{"compound": "cubic CaPd3Ti4O12", "space_group": "Im-3", "system": "free carriers (electrons)", "method": "HSE06 with spin–orbit coupling", "thermoelectric power at 600 K and a carrier density of 1e+18 cm⁻³ [μV K⁻¹]": -783, "thermoelectric power at 600 K and a carrier density of 1e+19 cm⁻³ [μV K⁻¹]": -585, "thermoelectric power at 600 K and a carrier density of 1e+20 cm⁻³ [μV K⁻¹]": -388, "thermoelectric power at 600 K and a carrier density of 1e+21 cm⁻³ [μV K⁻¹]": -201}
{"compound": "tetragonal DyBi2O4I", "space_group": "P4/mmm", "system": "at 600 kelvin", "method": "r²SCAN", "a-axis phonon thermal conductivity κph [W m-1 K-1]": 3.6, "b-direction phonon thermal conductivity kph [W m-1 K-1]": 3.6, "c-axis lattice thermal conductivity [W m-1 K-1]": 0.73}